Computed values

According to r2SCAN meta-GGA, Na₂Cu₅Si₄O₁₄ in P1̄ has a calculated change in the smallest direct energy gap per unit volumetric strain of -0.55 eV, a logarithmic derivative of the magnetic moment with respect to volume of 0.01 and a bulk modulus of elasticity of 27.2 GPa.

At the r²SCAN+rVV10 level, C₁₀H₁₀BaO₈S₂ in C2/c shows a calculated change in the smallest direct energy gap per unit volumetric strain of 0.79 eV and a bulk modulus of elasticity of 20.3 GPa.